Computed values

| formula | space group | case | theory | atomic volume [Å^3/atom] |
|---|---|---|---|---|
| Ti2V5Ga | Fm-3m, No. 225 | - | DFT (r2SCAN) | 14.8 |
| MgAl2Te4 | I-4, No. 82 | - | DFT (r2SCAN) | 32.9 |
| Nb7C2N5 | Immm, No. 71 | +1% equibiaxial strain in (010) | DFT (r2SCAN) | 11.1 |
| Cs2Mg2PAs | P4mm, No. 99 | - | DFT-PBEsol | 29.2 |
| Ca2Zn6Si3 | P-62m, No. 189 | - | DFT (r2SCAN) | 18.0 |
| AcNiO3 | Pm-3m | - | DFT (r2SCAN) | 11.8 |
| InAl2As3 | P3m1, No. 156 | - | BLYP | 27.0 |
| Ni3Pd12Zn | P4/mmm | - | DFT (r2SCAN) | 14.1 |
| In7GaSe5S3 | P3m1, No. 156 | at 3 GPa | rVV10 | 26.7 |
| CrMoN2 | P-3m1, No. 164 | - | DFT-PBEsol | 8.9 |
| La6PdAg2 | Amm2 | - | DFT (r2SCAN) | 30.5 |
| Fe2Co5Ni5 | C2/m, No. 12 | -1% equibiaxial strain in (010) | PET-OMat-S (machine-learned potential) | 10.9 |